Calculated properties

GGA-PBE gives thallium fluorosilicate in Fm-3m a cell volume (Z = 4) of 635.7 Å³.
PBE+D3(BJ) gives Ga3PAs2 in I-4m2 a cell volume (12 atoms) of 267.5 Å³.
r²SCAN gives Ag3Sc3TiS8 in R-3m a cell volume (hexagonal axes, 45 atoms) of 910.4 Å³ and a volume per atom of 20.23 Å³.
GGA-PBEsol predicts that D022 trinickel aluminide has a cell volume (Z = 2) of 87.59 Å³.
GGA-PBE predicts that TiNbSiGe in Pmmn has a cell volume (Z = 2) of 127.6 Å³ and a volume per atom of 15.95 Å³.
HSE gives BaAu2HfS4 in I222 a cell volume (16 atoms) of 425.2 Å³.
r²SCAN predicts that Mg2GeSiO6 in Cc has a cell volume of 451.3 Å³, a number of formula units Z of 4 and a volume per atom of 11.28 Å³.
r2SCAN+rVV10 predicts that YCF7 in P2_1 has a cell volume (72 atoms) of 940.3 Å³.
MACE-MPA-0 (machine-learned potential) predicts that BaAg4Sb2 in R-3m has a cell volume (hexagonal axes, 21 atoms) of 528.3 Å³.
r2SCAN+rVV10 gives Ba2SiH4 in Imm2 a cell volume of 264.9 Å³ and a number of atoms in the cell of 14.
r2SCAN+D3(BJ) gives tellurium(VI) oxide in Ama2 a cell volume of 239.6 Å³, a number of atoms in the cell of 16 and a volume per atom of 14.98 Å³.
GGA-PBEsol predicts that CrAsSiO in Pmma has a cell volume of 107.6 Å³ and a number of formula units Z of 2.
r²SCAN gives Y3NbO7 in C222_1 a cell volume of 585.4 Å³, a number of atoms in the cell of 44 and a volume per atom of 13.30 Å³.
MACE-MPA-0 (machine-learned potential) gives V2Cr2C3 in C2/m a cell volume (14 atoms) of 132.6 Å³ and a volume per atom of 9.471 Å³.
r²SCAN predicts that Ag4O3 in I4_1/amd has a cell volume of 450.5 Å³ and a number of formula units Z of 4.
r²SCAN predicts that GdGa in Cmcm has a cell volume of 195.2 Å³, a number of formula units Z of 4 and a volume per atom of 24.40 Å³.